Crystal & Method & Result \\
\hline
monoclinic strontium germanate (11$\bar{1}$) deposited on hexagonal indium nitride (10$\bar{1}$0) & r2SCAN+rVV10 with HSE06 band edges & hole barrier from the film into the substrate -2.48 eV; electron barrier from the substrate into the film 2.10 eV \\
cubic xenon(111) deposited on rhombohedral aluminum carbide (0001) & r2SCAN+rVV10 with HSE06 band edges & hole barrier from the film into the substrate -3.53 eV; electron barrier from the substrate into the film 1.29 eV \\
tetragonal SrCu$_2$O$_2$(101) deposited on tetragonal copper gallium sulfide (101) & r2SCAN+rVV10 with HSE06 band edges & hole barrier from the film into the substrate -0.623 eV; electron barrier from the substrate into the film 0.287 eV \\
rock-salt sodium hydride (100) deposited on β-Lu$_2$Si$_2$O$_7$(110) & r2SCAN+rVV10 with HSE06 band edges & hole barrier from the film into the substrate 2.13 eV; electron barrier from the substrate into the film 0.30 eV \\
tetragonal barium trisulfide (001) deposited on cubic beryllium sulfide (100) & r2SCAN+rVV10 with HSE06 band edges & hole barrier from the film into the substrate 1.07 eV; electron barrier from the substrate into the film -0.56 eV \\
I4mm Pb2ZrTiO6(100) [perovskite (110)] on I-42d CuGaSe2(110) & r2SCAN+rVV10 with HSE06 band edges & hole barrier from the film into the substrate -2.06 eV \\
Cmc21 Al4CO4(110) on P63mc AlN(10-10) & r2SCAN+rVV10 with HSE06 band edges & hole barrier from the film into the substrate 0.11 eV; electron barrier from the substrate into the film -0.32 eV \\
F-43m TiCoSb(110) on Pm-3m BaSnO3(110) & r2SCAN+rVV10 with HSE06 band edges & hole barrier from the film into the substrate 2.50 eV; electron barrier from the substrate into the film 1.31 eV \\
hexagonal sodium phosphide (10$\bar{1}$0) deposited on trigonal MgAl$_2$C$_2$(0001) & r2SCAN+rVV10 with HSE06 band edges & hole barrier from the film into the substrate -0.13 eV; electron barrier from the substrate into the film -1.49 eV \\
P63/mmc LaSeF(10-10) on Fd-3m Si(110) & r2SCAN+rVV10 with HSE06 band edges & hole barrier from the film into the substrate -1.28 eV; electron barrier from the substrate into the film 0.0524 eV \\
tetragonal BST50(100) [perovskite (110)] deposited on ilmenite-type calcium stannate (10$\bar{1}$4) & r2SCAN+rVV10 with HSE06 band edges & hole barrier from the film into the substrate 0.42 eV; electron barrier from the substrate into the film -1.07 eV \\
F-43m CdS(110) on F-43m BeTe(110) & hybrid DFT (HSE06) & hole barrier from the film into the substrate -1.48 eV \\